{"formula": "ScTa₅Ru₆", "sg": "No. 65", "xc": "DFT (r2SCAN)", "net spin moment (with spin-orbit coupling) [μB per formula unit]": 1.51}
{"formula": "Sc7Pt2Se2", "sg": "Imm2", "xc": "DFT (r2SCAN)", "net spin moment (with spin-orbit coupling) [μB per formula unit]": 0.54}
{"formula": "TiTa₂Te₄Se₂", "sg": "No. 156", "xc": "r2SCAN+rVV10", "net spin moment (with spin-orbit coupling) [μB per formula unit]": 0.06}
{"formula": "Ba₃LaHf₂O₉", "sg": "No. 164", "xc": "DFT (r2SCAN)", "net spin moment (with spin-orbit coupling) [μB per formula unit]": 0.93}
{"formula": "Rb₃LaPu₂O₉", "sg": "No. 156", "xc": "DFT (r2SCAN)", "net spin moment (with spin-orbit coupling) [μB per formula unit]": 1.88}
{"formula": "Bi₂₅O₃₈", "sg": "No. 1", "xc": "DFT (r2SCAN)", "net spin moment (with spin-orbit coupling) [μB per formula unit]": 1.00}
{"formula": "U₂As", "sg": "No. 11", "xc": "DFT (r2SCAN)", "net spin moment (with spin-orbit coupling) [μB per formula unit]": 2.52}
{"formula": "C28H12F2I2N4S12", "sg": "P-1", "xc": "r2SCAN+rVV10", "net spin moment (with spin-orbit coupling) [μB per formula unit]": 0.40}
{"formula": "BaSn₂F₁₁", "sg": "No. 65", "xc": "DFT (r2SCAN)", "net spin moment (with spin-orbit coupling) [μB per formula unit]": 1.00}
{"formula": "Sr₈IrAg₂", "sg": "No. 12", "xc": "r2SCAN+rVV10", "net spin moment (with spin-orbit coupling) [μB per formula unit]": 0.85}
{"formula": "Sc₄CuAuC₂", "sg": "No. 187", "xc": "DFT (r2SCAN)", "net spin moment (with spin-orbit coupling) [μB per formula unit]": 0.92}
{"formula": "Ag₃ThI₈", "sg": "No. 166", "xc": "r2SCAN+rVV10", "net spin moment (with spin-orbit coupling) [μB per formula unit]": 0.60}
{"formula": "Hf₂MoSb", "sg": "No. 123", "xc": "DFT (r2SCAN)", "net spin moment (with spin-orbit coupling) [μB per formula unit]": 0.24}
{"formula": "ZrTi₄Te₈", "sg": "No. 166", "xc": "r2SCAN+rVV10", "net spin moment (with spin-orbit coupling) [μB per formula unit]": 2.66}
{"formula": "Hf₃Ru₄Sb", "sg": "No. 166", "xc": "DFT (r2SCAN)", "net spin moment (with spin-orbit coupling) [μB per formula unit]": 0.93}
{"formula": "BaCa₃Ir", "sg": "No. 194", "xc": "DFT (r2SCAN)", "net spin moment (with spin-orbit coupling) [μB per formula unit]": 0.64}